olivine-type CaYGaO₄, at 600 K by r2SCAN => cubic forces at classical thermal displacements percent of harmonic 24, four phonon percent of heat carrying phonons scattering 6, tunnelling percent of conductivity 13
melt-quenched amorphous B₂₆.₉Al₉.₈Ba₄.₁O₅₉.₂ by r2SCAN+rVV10 (remark: a learned potential made the glass) => harmonic heat capacity (100 K) 0.271 J/(g K), harmonic heat capacity (150 K) 0.395 J/(g K), harmonic heat capacity (200 K) 0.505 J/(g K), harmonic heat capacity (250 K) 0.601 J/(g K), harmonic heat capacity (300 K) 0.684 J/(g K), harmonic heat capacity (400 K) 0.815 J/(g K)
Mg₂RhPd (Fm-3m) by r2SCAN => computed band gap 0.00 eV
melt-quenched amorphous BC:H (48 at.% B, 37 at.% C and 15 at.% H, density 2.484 g/cm³) by r2SCAN+rVV10 (remark: a learned potential made the glass; the glass is under strong stress) => mean Born charge (B) 0.78 e, mean Born charge (C) -1.02 e, mean Born charge (H) 0.02 e